Calculated properties

As1 Li1 S4 Zn1 (space group I-4) was studied in r2SCANh, where its cell volume equals 312.1 Å³, its number of formula units Z equals 2 and its volume per atom equals 22.29 Å³.
Within r2SCAN meta-GGA, Ti5WZn2 intermetallic (space group I4/mmm) is found to have a cell volume of 255.5 Å³ and a number of formula units Z of 2.
Within LAK, the rubidium sodium aluminum hydride Rb2NaAlH6 (space group Fm-3m) is found to have a cell volume of 568.8 Å³, a number of formula units Z of 4 and a volume per atom of 14.22 Å³.
Cl2 In4 Te7 (space group P2/m) was studied in r2SCAN+rVV10, where its cell volume (Z = 1) equals 442.3 Å³.
the hafnium carbide HfC (space group P6_3mc) was studied in DFT (PBEsol), where its cell volume (Z = 6) equals 185.2 Å³.
Within SevenNet-l3i5 (machine-learned potential), the lutetium gallium aluminum oxide LuGa2AlO6 (space group R3) is found to have a cell volume (hexagonal axes) of 318.4 Å³ and a number of formula units Z of 3.
the tin tantalum selenide Sn2TaSe2 (space group P6_3/mmc) was studied in rev-vdW-DF2, where its cell volume (10 atoms) equals 244.2 Å³.
Ge1 Te2 (space group P4_12_12) was studied in r2SCAN meta-GGA, where its cell volume equals 420.4 Å³ and its number of atoms in the cell equals 12.
Al4 La4 S1 Se1 (space group C2/m) was studied in HSE06 hybrid DFT, where its cell volume equals 520.9 Å³ and its number of formula units Z equals 2.
Na5AuO3 (space group C2/m) was studied in r2SCAN meta-GGA, where its cell volume (18 atoms) equals 272.2 Å³.
Within DFT (PBEsol), the tantalum hafnium boride Ta2HfB6 (space group P6/mmm) is found to have a cell volume (9 atoms) of 83.05 Å³.
O3 Si1 Zn1 (space group Amm2) was studied in r2SCAN meta-GGA, where its cell volume equals 129.6 Å³, its number of formula units Z equals 2 and its volume per atom equals 12.96 Å³.
PdFePt5 (space group Cm) was studied in SevenNet-0 (machine-learned potential), where its cell volume equals 208.0 Å³ and its number of formula units Z equals 2.
Within HSE12s, Al2 B5 N6 P1 (space group R3m) is found to have a cell volume (hexagonal axes, 42 atoms) of 329.6 Å³.
Within r2SCAN meta-GGA, ordered Ta0.5Nb0.5Be2 (space group F-43m) is found to have a cell volume (24 atoms) of 277.2 Å³.
the tungsten vanadium carbide W3VC4 (space group Pmm2) was studied in DFT (PBEsol), where its cell volume equals 79.98 Å³ and its number of atoms in the cell equals 8.
Y3Cu2Au (space group P-3m1) was studied in PET-OMAD-S (machine-learned potential), where its cell volume equals 125.6 Å³ and its number of formula units Z equals 1.
ordered Mg0.5Cd0.5Te (space group Pmn2_1) was studied in DFT-LDA, where its cell volume (8 atoms) equals 264.4 Å³.
Within r2SCAN meta-GGA, Ti (space group Fm-3m) is found to have a cell volume of 69.46 Å³ and a number of atoms in the cell of 4.
Within AM05, Cl2 H4 Mg1 O2 (space group C2/m) is found to have a cell volume of 241.7 Å³, a number of formula units Z of 2 and a volume per atom of 13.43 Å³.
Sr8Co3Ru (space group Pm-3m) was studied in HSE06 hybrid DFT (remark: doubtful), where its cell volume equals 457.6 Å³ and its number of atoms in the cell equals 12.
Within r2SCAN meta-GGA, the lithium aluminum selenide LiAlSe2 (space group Pna2_1) is found to have a cell volume (16 atoms) of 372.6 Å³.
NbVIr2Sn2 intermetallic (space group Pm) was studied in r2SCAN meta-GGA, where its cell volume (Z = 4) equals 460.6 Å³.
Within DFT (PBEsol), As2 Sb1 Sn4 (space group P1) is found to have a cell volume (Z = 2) of 412.0 Å³.